{"compound": "TlScZrS6", "space_group": "C2/m", "method": "r²SCAN+rVV10", "volume [Å³/atom]": 21.9}
{"compound": "Pr2Cr2Si4C", "space_group": "Cmmm", "method": "GGA-PBE", "density [g/cm³]": 5.72, "energy above competing phases [meV/atom]": 18, "states at Fermi level [per eV per atom]": 0.47}
{"compound": "ScZnAl", "space_group": "Imma", "method": "r²SCAN", "volume [Å³/atom]": 17.2}
{"compound": "monoclinic InGaO3", "space_group": "C2/m", "measured": "band gap = 3.3 eV (β-Ga2O3 type, approximate)", "method": "HSE", "calculated least direct gap [eV]": 3.49}